First-principles data

CdTh(PO4)2 [P-1] | r²SCAN | cell volume: 283.9 Å³ | number of formula units Z: 2
TlNbWO6 [R3m] | r²SCAN | volume of the unit cell (hexagonal axes, 27 atoms): 378.3 Å³ | volume per atom: 14.01 Å³
SnSi7 [P-4m2] | GFN1-xTB (tight binding) | volume of the conventional unit cell: 184.3 Å³ | number of atoms in the cell: 8 | volume per atom: 23.04 Å³
Lu11CuTa4O28 [#1] | r2SCANh | cell volume V: 549.1 Å³ | number of atoms in the cell: 44
CsAgO [#139] | PBE | cell volume V: 684.2 Å³ | number of formula units Z: 8
ZnIn2GeO6 [#87] | MACE-MPA-0 (machine-learned potential) | unit cell volume: 229.2 Å³ | number of formula units Z: 2 | volume per atom: 11.46 Å³
Nb2NiS5 [#12] | r²SCAN | volume of the unit cell (32 atoms): 584.3 Å³
niobium(IV) pyrophosphate (NbP2O7) [#2] | r²SCAN | volume of the conventional unit cell (Z = 1): 148.6 Å³
Pb2Zn2SeTe3 [#156] | SevenNet-0+D3(BJ) (machine-learned potential) | unit cell volume (8 atoms): 274.2 Å³ | volume per atom: 34.28 Å³
rubidium hexachloroplumbate(IV) (Rb2PbCl6) [#225] | PBEsol | cell volume (Z = 4): 1059 Å³
AlNbP2Cl2 [P2/m] | rev-vdW-DF2 | volume of the unit cell (6 atoms): 120.0 Å³
BaCd2AgZn [#107] | PBEsol | volume of the unit cell: 245.2 Å³ | number of atoms in the cell: 10 | volume per atom: 24.52 Å³
CoTaO4 [#14] | r2SCAN+U+rVV10 | cell volume V: 130.3 Å³ | number of formula units Z: 2
Cd2BiSbO6 [#148] | LDA | unit cell volume (hexagonal axes, Z = 3): 424.2 Å³
Ti6NiPd [#200] | PBEsol | cell volume (8 atoms): 120.2 Å³
Zn12As7Te2 [Cm] | r²SCAN | volume of the unit cell: 918.5 Å³ | number of formula units Z: 2
FeNi2 [#139] | MEAM (force field) | unit cell volume (Z = 2): 68.01 Å³
LaAuZnP2 [#156] | PET-OMat-S (machine-learned potential) | cell volume: 105.4 Å³ | number of atoms in the cell: 5
Fe3Ni2 [#12] | MACE-MPA-0 (machine-learned potential) | unit-cell volume (Z = 2): 116.3 Å³
RuPt [#123] | LAK | volume of the conventional unit cell (Z = 1): 29.93 Å³
CdAl4P4S [#160] | HSE06 | unit cell volume (hexagonal axes, Z = 3): 638.8 Å³
Zr3HfO8 [#38] | PBEsol | volume of the unit cell: 264.5 Å³ | number of formula units Z: 2
Pb3GeO6 [R-3] | LDA | unit cell volume (hexagonal axes, Z = 3): 383.7 Å³ | volume per atom: 12.79 Å³
KLiTaNbO6 [C2] | optB88-vdW | volume of the unit cell (20 atoms): 276.5 Å³